| crystal | symmetry | functional | remark | result |
|---|---|---|---|---|
| Sc4VC4 | C2/m | r²SCAN | the magnetic order is undecided | maximum local magnetic moment 0.07 μB; saturation magnetisation μ_0M_s 0.09 T; unsigned degree of spin polarisation at E<sub>F</sub> 8 % |
| MnCo<sub>2</sub>CuInSi | P3m1 | r²SCAN | the magnetic order is undecided | maximum local magnetic moment 3.40 μB; saturation magnetisation μ_0M_s 0.73 T; unsigned degree of spin polarisation at E<sub>F</sub> 52 %; ferromagnetic stabilization energy relative to the lowest competing magnetic order 0.0 meV per magnetic atom |